Computed values

crystal; symmetry; method; cutoff MFP giving half of the total lattice thermal conductivity at room temperature by the BTE with the r2SCAN meta-GGA [nm]; Γ_4ph/Γ_total of heat-carrying phonons at room temperature (r2SCAN, BTE) [%]
tetragonal AgHg2InTe4; No. 121; r2SCAN; 43.0; 40.0
Sc2SnI2; R-3m; r2SCAN+rVV10; 33.1; 8.5